Calculations on Nb5CoZn4 [P4/mmm] with r²SCAN+rVV10 yield a unit cell volume (10 atoms) of 154.6 Å³. With PET-MAD-S 1.6 (machine-learned potential), we obtain for RaSrPd2O6 [P3m1] a unit cell volume (Z = 1) of 146.5 Å³. Calculations on YMn3V3Ge6 [P6mm] with DFT-r2SCAN (remark: doubtful) yield a unit cell volume of 196.0 Å³ and a number of atoms in the cell of 13. Calculations on HfZr2S3Se3 [R3] with DFT (LDA) yield a volume of the unit cell (hexagonal axes) of 596.7 Å³, a number of atoms in the cell of 27 and a volume per atom of 22.10 Å³. Calculations on lanthanum aluminum germanide [I41md] with AM05 yield a unit cell volume (Z = 4) of 274.3 Å³. With DFT-r2SCAN, we obtain for SnPbSi2O8 [C2/m] a unit cell volume (24 atoms) of 247.2 Å³. With DFT-r2SCAN, we obtain for Rb(O2)2 [Cmce] a volume of the conventional unit cell (20 atoms) of 378.4 Å³ and a volume per atom of 18.92 Å³. With r²SCAN+rVV10, we obtain for Bi3SbP4S4 [P1] a cell volume V (12 atoms) of 318.6 Å³. With rev-vdW-DF2, we obtain for Hf2TaNbGe2 [P-4m2] a volume of the unit cell of 110.6 Å³ and a number of atoms in the cell of 6. With DFT-r2SCAN, we obtain for HfTiC [C2/m] a unit-cell volume of 179.5 Å³ and a number of formula units Z of 4. Calculations on K3MoO3F3 [R3] with DFT-PBEsol yield a conventional cell volume (hexagonal axes, Z = 3) of 509.9 Å³. With DFT-PBEsol, we obtain for TlPd5As [P4/mmm] a conventional cell volume of 112.8 Å³ and a number of formula units Z of 1. With PET-OMAD-S (machine-learned potential), we obtain for Hf [Fm-3m] a conventional cell volume (4 atoms) of 86.55 Å³ and a volume per atom of 21.64 Å³. With DFT-HSE06, we obtain for HfMo2 [Fd-3m] a volume of the conventional unit cell of 426.5 Å³ and a number of atoms in the cell of 24. Calculations on Sr2Be(SO4)(OH)2F2 [C2] with DFT-HSE06 yield a volume of the unit cell (28 atoms) of 343.6 Å³ and a volume per atom of 12.27 Å³. With DFT-PBEsol, we obtain for FeCoNi2 [Fm-3m] a unit cell volume (Z = 4) of 172.1 Å³. With PET-OMAD-S (machine-learned potential), we obtain for TiRhIrIn [F-43m] a unit cell volume (16 atoms) of 246.3 Å³. With BEEF-vdW, we obtain for ScAg2 [I4/mmm] a volume of the conventional unit cell (6 atoms) of 117.2 Å³ and a volume per atom of 19.53 Å³. Calculations on Pb2SnHfO6 [R3m] with SevenNet-l3i5 (machine-learned potential) yield a volume of the unit cell (hexagonal axes, 30 atoms) of 434.3 Å³ and a volume per atom of 14.48 Å³. With DFT-r2SCAN, we obtain for CsPtP [P-6m2] a volume of the conventional unit cell (Z = 1) of 82.23 Å³ and a volume per atom of 27.41 Å³. Calculations on LaRu2P2 [Fmmm] with DFT-PBEsol (remark: doubtful: it relaxed to a cell whose proportions differ from the given one's by over 8%) yield a unit-cell volume (20 atoms) of 340.8 Å³. Calculations on scandium(III) molybdate [P2/c] with DFT-r2SCAN yield a conventional cell volume of 412.4 Å³ and a number of atoms in the cell of 34. With DFT-PBEsol, we obtain for MgMnPt4Au2N2 [I4/mmm] (remark: not the ground state) a cell volume V (Z = 2) of 276.7 Å³. With DFT-r2SCAN, we obtain for NaSr2O [Cmme] a cell volume V (16 atoms) of 609.9 Å³ and a volume per atom of 38.12 Å³. Calculations on zinc-blende Si0.5Ge0.5 with vdW-DF-C09 yield a cell volume V (8 atoms) of 175.0 Å³. With DFT-r2SCAN, we obtain for SrRh2 [P63/mmc] a cell volume (Z = 4) of 227.3 Å³. With DFT-r2SCAN, we obtain for Cr2NiRu [P4/mmm] a unit cell volume (Z = 1) of 49.52 Å³. With MACE-MPA-0+D3(BJ) (machine-learned potential), we obtain for CsScS2 [P63/mmc] a conventional cell volume (Z = 2) of 201.6 Å³. With DFT-r2SCAN, we obtain for iron platinum [P4/nmm] a unit cell volume of 55.60 Å³, a number of atoms in the cell of 4 and a volume per atom of 13.90 Å³. With PET-OMAD-S (machine-learned potential), we obtain for LiCd2GaTe4 [I-42m] a volume of the conventional unit cell (Z = 2) of 508.7 Å³. With DFT-r2SCAN, we obtain for CeCoCu [Cmcm] a cell volume V (Z = 4) of 196.9 Å³. With DFT-r2SCAN, we obtain for Au2GaSb [R-3m] a unit cell volume (hexagonal axes) of 250.7 Å³ and a number of atoms in the cell of 12.